Calculated properties

When Bi2Mn2S5 (space group R-3m) is calculated with DFT (r2SCAN), the computed bandgap is 0.67 eV.

We ran DFT (r2SCAN) on a (010)-oriented orthorhombic BaScSnSe surface (space group Cmcm) and found that its E$_{vac}$ − E$_F$ is 1.26 eV.

We ran DFT (r2SCAN) on orthorhombic Ca$_3$InP$_3$ (space group Pnma) and found that its crystallographic density D$_x$ is 3.22 g cm⁻³, its E$_{compound}$ − E$_{competing}$ phases is -15 meV atom⁻¹ and its cohesive energy is 3.85 eV per atom. As measured, it has a density of 3.25 g/cm³ (orthorhombic, X-ray density).

We ran r2SCAN+rVV10 on rhombohedral LiBaZn$_3$As$_3$ (space group R3m) and found that its formation energy is -0.71 eV per atom.

We ran WC on cubic zinc telluride (-0.5% equibiaxial strain in (001)) and found that its harmonic mean of the directional hole effective masses is 0.180 m_0. Experimentally, unstrained ZnTe (F-43m) has a hole mass of 0.6 m_e (300 K).

We ran DFT (r2SCAN) on trigonal LiSnP (space group P3m1) and found that its formation energy is -0.36 eV per atom.

When monoclinic LuCu$_5$S$_4$ (space group P2/m) is calculated with hybrid DFT (HSE06), the computed smallest direct gap is 2.24 eV, the crystallographic density D$_x$ is 6.08 g cm⁻³ and the E$_{compound}$ − E$_{competing}$ phases is 21 meV atom⁻¹. Experimentally, LuCu5S4 (hexagonal Cu5RTe4 type) has a density of 5.77 g/cm³ (direct density measurement).

We ran DFT (r2SCAN) on trigonal Cs$_8$Hf$_4$AsF$_{21}$ (space group P321) and found that its formation energy is -3.47 eV per atom.

We ran PET-MAD-S 1.6 (machine-learned potential) on fcc potassium metal and found that its energy relative to bcc is -0.22 meV atom⁻¹.

We ran DFT (r2SCAN) on a neutral Ti self-interstitial (Ti$_{i}$) in tetragonal lead titanium oxide (space group P4mm) (vs. pure elements, 30 atoms/cell) (remark: doubtful: it includes the strain energy of another functional's geometry) and found that its defect formation energy is 0.62 eV.

When tetragonal BaHg$_2$Pb$_2$ (space group I4/mmm) (element: Ba) is calculated with r2SCAN, harmonic, the softest optical mode frequency at the Γ point (r2SCAN, negative for an unstable mode) is 16 1/cm, the highest Γ-point phonon frequency without LO-TO splitting (r2SCAN) is 123 1/cm, the softest cell-doubling zone-boundary phonon in r2SCAN (imaginary frequencies given as negative) is 18 1/cm, the r²SCAN minimum phonon frequency (negative if imaginary, otherwise set to 0) is 0 1/cm, the maximum phonon wavenumber at the r2SCAN level is 127 1/cm and the mean vibrational frequency from the r²SCAN functional is 60 1/cm.

We ran r2SCAN+rVV10 on tetragonal NaLiGa$_2$Te$_4$ (space group I-4) and found that its cell volume per atom is 31.7 Å3/atom.

We ran VASP (PBE+U) on Au(100)|MgO|NiO at +1.5% strain and found that its work function Φ is 4.31 eV, its ordering energy is 41.3 meV and its ideal work of adhesion is 0.383 J/m².

When RbScCl2F2 (space group P4/mmm) (temperature: 300) is calculated with Boltzmann equation in PET-MAD, on a structure that the potential relaxed and DFT didn't, the average lattice thermal conductivity at 300 K from the Boltzmann transport equation with a machine-learned potential is 2.58 W/m·K, the largest eigenvalue of the κ$_l$ tensor at 300 K (MLIP + BTE) is 3.23 W/m·K, the min. principal κ$_L$ (300 K, BTE, MLIP) is 1.27 W/m·K, the κ$_L$ anisotropy (max/min) at 300 K from the phonon BTE with an ML potential is 2.54, the mean lattice contribution to the thermal conductivity at 300 K with all elements monoisotopic (Boltzmann equation, machine-learnt potential) is 2.59 W/m·K and the phonon ⟨Γ/ω⟩ at 300 K (MLIP, BTE) is 5.1 %.

When monoclinic GaAl$_2$PSb$_2$ (space group Cm) is calculated with DFT-PBEsol, the harmonic mean of the directional hole effective masses is 0.172 m_0, the Voigt–Reuss–Hill shear modulus is 34.28 GPa, the VRH Young's modulus is 86.86 GPa, the VRH Poisson's ratio is 0.267 and the theoretical Vickers hardness (H$_v$, empirical model) is 5.177 GPa.

When monoclinic WSiC$_2$ (space group Pm) is calculated with PET-OMAD-S (machine-learned potential), the Voigt–Reuss–Hill shear modulus is 86.44 GPa, the VRH Young's modulus is 230.1 GPa, the VRH Poisson's ratio is 0.331, the polycrystalline longitudinal elastic wave velocity v$_l$ is 6.358 km s⁻¹, the v$_t$ (polycrystal) is 3.196 km s⁻¹ and the Debye temperature (elastic) is 471.7 K.

When monoclinic MnSbF$_8$ (space group C2/c) (double counting: following, kelvin: 600) is calculated with PBEsol+DMFT at 600 K, the smaller of the magnetic-ion shares of the valence and conduction band edge states in DMFT, taken as 0 when no gap exists or a wide band sets it is 51 %.

We ran DFT (r2SCAN) on orthorhombic lanthanum gallium oxide (LaGaO$_3$) (space group Imma) and found that its crystallographic density D$_x$ is 7.23 g cm⁻³ and its cohesive energy is 6.02 eV per atom. In experiments on LaGaO3 (perovskite, Pnma), the density is 7.208 g/cm³ (from unit-cell volume).

When trigonal CaMg$_6$B$_2$ (space group P3m1) (wavelength: 800, thickness: 10) is calculated with DFT-PBEsol, the smallest principal value of ħω_p is 3.31 eV, the reflectance at 800 nm is 88 %, the localised surface plasmon Q factor (−ε$_1$/ε$_2$) for 800 nm light is 2.01, the CIELAB lightness is 94, the red–green coordinate a* is 0.00 and the CIELAB yellow-blue coordinate b* is 2.

When hexagonal Y$_2$Pt$_3$Ge (space group P6$_3$/mmc) is calculated with DFT (r2SCAN), the cell volume per atom is 18.4 Å3/atom.

When orthorhombic BaLu$_2$NiO$_5$ (space group Immm) is calculated with DFT (r2SCAN), the crystallographic density D$_x$ is 8.81 g cm⁻³, the E$_{compound}$ − E$_{competing}$ phases is 28 meV atom⁻¹ and the cohesive energy is 6.32 eV per atom.

We ran PBEsol+DMFT at 600 K with a fixed double counting, paramagnetic on Heusler Co$_2$FeSi (double counting: fixed, kelvin: 600) and found that its DMFT gap in the paramagnetic phase is 0.0 eV, its largest screened local moment along one axis from paramagnetic DMFT is 2.5 μ_B and its maximum root-mean-square z component of the instantaneous local moment in DMFT is 2.72 μ_B.

We ran PET-OMAD-S (machine-learned potential) on tetragonal ordered AlP$_{0.25}$As$_{0.75}$ (space group I-42m) and found that its K$_0$ is 71 GPa.

When monoclinic calcium phosphorofluoridate (CaPO$_3$F) (space group Cc) is calculated with DFT (r2SCAN), the computed smallest direct gap is 6.34 eV.